* Pu2Zn17 (R-3m): r2SCAN calculated bandgap energy 0.00 eV